With r2SCAN meta-GGA, we obtain for Ni2MgY2 [P4/mbm, tetragonal] a unit cell volume (10 atoms) of 202.0 Å³. Calculations on In3CuSr2 [Fmmm, orthorhombic] with r2SCAN meta-GGA yield a unit-cell volume (Z = 8) of 1362 Å³ and a volume per atom of 28.38 Å³. Calculations on AgGe32Si31 [P-43m] with r2SCAN meta-GGA yield a conventional cell volume (Z = 1) of 1371 Å³. With PET-MAD-S 1.6 (machine-learned potential), we obtain for AlInP2 [Cm, monoclinic] a cell volume V of 367.1 Å³, a number of formula units Z of 4 and a volume per atom of 22.94 Å³. With r2SCAN meta-GGA, we obtain for Pb4SbSe2Br [I4/mmm, tetragonal] a unit cell volume (Z = 2) of 505.6 Å³ and a volume per atom of 31.60 Å³. With r2SCAN meta-GGA, we obtain for BaGe2O5 [C2/c, monoclinic] a cell volume of 414.5 Å³ and a number of formula units Z of 4. Calculations on C5H13N3O3 [P-1, triclinic] with PET-OMat-S+D3(BJ) (machine-learned potential) yield a volume of the unit cell of 426.3 Å³ and a number of atoms in the cell of 48. With r2SCAN meta-GGA, we obtain for Zr9Pb2N8 [P-3m1, trigonal] a conventional cell volume of 278.5 Å³ and a number of atoms in the cell of 19. With GGA-PBEsol, we obtain for NiCN2 [P-6m2, hexagonal] a unit cell volume of 74.21 Å³ and a number of formula units Z of 2. Calculations on orthorhombic CrYO3 with r2SCAN+U+rVV10 yield a unit cell volume (Z = 4) of 217.4 Å³. Calculations on zinc-blende InAs [F-43m] with PBEsol+D3(BJ)-ATM yield a volume of the conventional unit cell (Z = 4) of 219.4 Å³. Calculations on NbZrCAs [P-3m1, trigonal] with GGA-PBEsol yield a unit cell volume (Z = 4) of 239.1 Å³. With PET-MAD-S 1.6 (machine-learned potential), we obtain for SnGe3Te8 [P-4] (remark: doubtful: it relaxed to a cell whose proportions differ from the given one's by over 8%) a cell volume V of 433.9 Å³ and a number of formula units Z of 1. Calculations on Al3GaAs3Sb [Cm, monoclinic] with GFN1-xTB (tight binding) yield a unit cell volume (16 atoms) of 370.6 Å³ and a volume per atom of 23.17 Å³. With r2SCAN meta-GGA, we obtain for Ca7Ge2NbN9 [P2_1/m, monoclinic] a volume of the conventional unit cell (Z = 2) of 552.9 Å³. Calculations on Al2SrB2O7 [R32, rhombohedral] with rSCAN yield a volume of the unit cell (hexagonal axes) of 502.5 Å³ and a number of atoms in the cell of 36. Calculations on In5CuZr [P4/mmm, tetragonal] with GGA-PBEsol yield a volume of the conventional unit cell (Z = 1) of 148.9 Å³. Calculations on ZnCo4Fe11Hf8 [C2/m, monoclinic] with r2SCAN meta-GGA yield a unit-cell volume of 690.7 Å³ and a number of formula units Z of 2. Calculations on Mo3WS6Se2 [Imm2, orthorhombic] with r2SCAN+rVV10 yield a volume of the conventional unit cell (24 atoms) of 450.5 Å³ and a volume per atom of 18.77 Å³. Calculations on Co3Cr3O8 [R-3m, rhombohedral] with PBE+U yield a cell volume V (hexagonal axes, 42 atoms) of 441.8 Å³ and a volume per atom of 10.52 Å³. Calculations on BiInNa2Br6 [R3, rhombohedral] with r2SCAN meta-GGA yield a unit-cell volume (hexagonal axes) of 1014 Å³ and a number of formula units Z of 3. Calculations on AlGa3P4 [Amm2] with GGA-PBEsol yield a cell volume V of 340.9 Å³ and a number of formula units Z of 2. Calculations on Rh4Ru7Li [P-6m2, hexagonal] with GGA-PBEsol yield a unit cell volume (12 atoms) of 160.7 Å³. With GGA-PBE, we obtain for antifluorite Rb2Te [Fm-3m, cubic] a unit cell volume (Z = 4) of 636.5 Å³. With r2SCAN+rVV10, we obtain for W2NbVC2 [Pm, monoclinic] a unit cell volume (Z = 1) of 74.20 Å³. With r2SCAN meta-GGA, we obtain for HgP2 [P43212] a unit cell volume of 552.8 Å³ and a number of formula units Z of 8. With r2SCAN+D3(BJ), we obtain for Bi3Hg4K [P4/mmm, tetragonal] a cell volume V (8 atoms) of 252.9 Å³. With BEEF-vdW, we obtain for Os4Re2BaB2 [I4/mmm, tetragonal] a unit cell volume (18 atoms) of 301.5 Å³. With r2SCAN meta-GGA, we obtain for Sn3Al3Pd8Hf6 [P-4m2, tetragonal] a unit-cell volume of 379.0 Å³, a number of formula units Z of 1 and a volume per atom of 18.95 Å³. With MACE-MPA-0 (machine-learned potential), we obtain for MgHfSn2 [R-3m] a conventional cell volume (hexagonal axes, 12 atoms) of 278.5 Å³. Calculations on Al2GaB3N3As3 [P-62m] with optB88-vdW yield a cell volume V of 196.2 Å³, a number of atoms in the cell of 12 and a volume per atom of 16.35 Å³. Calculations on Cd2BaO3 [Immm, orthorhombic] with Hartree-Fock+SOC yield a unit-cell volume (Z = 2) of 194.2 Å³ and a volume per atom of 16.18 Å³.